r²SCAN predicts that a (0001) slab of Y6ZrO12 in No. 148 (remark: may be polar) has a surface energy of 0.9 J/m2.